Crystal  Symmetry  Functional  Result
Sc3Hf2N4  C2/m  the Boltzmann equation for a metal (on r2SCAN's electron-phonon coupling, with PBEsol's spin-orbit correction)  electron mean free path λ at room temperature (r2SCAN, with any SOC correction) 5.1 nm; ρ_ph(300 K) 55.12 uOhm cm; r2SCAN square-wire resistivity ρ (w = 8 nm, T = 300 K, any SOC correction included) 69.8 uOhm cm; electron transport relaxation time τ_tr at room temperature (Drude model, r2SCAN, incl. any SOC correction) 10.6 fs; resistivity anisotropy ρ_max/ρ_min (r2SCAN, with any spin-orbit correction) 1.48; electrical resistivity due to phonon scattering at room temperature in the direction of highest conductivity (r²SCAN plus any spin-orbit coupling correction) 46.68 uOhm cm
Ca2ScPt7As3  I-4m2  the Boltzmann equation for a metal (on r2SCAN's electron-phonon coupling, with PBEsol's spin-orbit correction)  electron mean free path λ at room temperature (r2SCAN, with any SOC correction) 7.4 nm; ρ_ph(300 K) 59.97 uOhm cm; r2SCAN square-wire resistivity ρ (w = 8 nm, T = 300 K, any SOC correction included) 87.4 uOhm cm; electron transport relaxation time τ_tr at room temperature (Drude model, r2SCAN, incl. any SOC correction) 14.3 fs; resistivity anisotropy ρ_max/ρ_min (r2SCAN, with any spin-orbit correction) 1.38; electrical resistivity due to phonon scattering at room temperature in the direction of highest conductivity (r²SCAN plus any spin-orbit coupling correction) 54.46 uOhm cm
beta-MoB2  R-3m  phonons alone in r2SCAN, at 300 K  electron mean free path λ at room temperature (r2SCAN, with any SOC correction) 9.6 nm; phonon-limited electrical resistivity at room temperature (r2SCAN, including any spin-orbit correction) 9.83 uOhm cm
Ti4NbN4  I4/m  phonons alone in r2SCAN, at 300 K  electron mean free path λ at room temperature (r2SCAN, with any SOC correction) 4.1 nm; ρ_ph(300 K) 38.74 uOhm cm